Mn2AlO2F3 (Pca21) by r2SCAN+U -> net spin moment 0.00 μB per atom
VSnS2Se2 (P-3m1) by HSE06 -> net spin moment 0.17 μB per atom
Na2LiNpO4 (P2/m) by r2SCAN+U -> net spin moment 0.25 μB per atom
NaAlGeO4 (Pna21) by r²SCAN -> net spin moment 0.00 μB per atom